{"compound": "AlIn2Au4Ca", "space_group": "R-3m, no. 166", "method": "DFT-r2SCAN", "ρλ along the worst axis [×10⁻¹⁶ Ω m²]": 22.9}